Computed values

monoclinic Ca3Li4Si2N6 (C2/m) by r2SCAN meta-GGA => net moment 0.00 μB/formula unit
cubic PdCo7Fe8 (Pm-3m) by r2SCAN meta-GGA => total spin moment per formula unit 37.6 μB
SrBiF6 (Cmme) by DFT (PBEsol) => total magnetic moment per formula unit 0.00 μB
rhombohedral CdBi2Te4 (R-3m) by optB86b-vdW => magnetic moment 0.00 μB per formula unit
Lu3Al2F15 (P-1) by r2SCAN meta-GGA => net moment per formula unit 0.00 μB
orthorhombic RuAu2Se3 (Pca2_1) by r2SCAN+rVV10 => total magnetization 0.00 μB per formula unit
orthorhombic AlSc (Cmcm) by r2SCAN meta-GGA (remark: the magnetic order is undecided) => net magnetic moment 0.43 μB/formula unit
NiAu2Tl3In3 (P-62m) by DFT (PBEsol) => net magnetic moment 0.00 μB/formula unit